SnBaTe3 in C2/m / r²SCAN+rVV10 / mean Bader basin volume (Ba): 30.0 Å³ / mean Bader basin volume (Sn): 25.4 Å³ / mean Bader basin volume (Te): 45.2 Å³
Sr4PtAu3 in Pmm2 / r2SCAN meta-GGA / mean Bader basin volume (Sr): 20.6 Å³ / mean Bader basin volume (Pt): 36.7 Å³ / mean Bader basin volume (Au): 36.7 Å³